Simulation summary

With r2SCAN meta-GGA, we obtain for orthorhombic La-123 a magnetic moment of 0.00 μB per formula unit.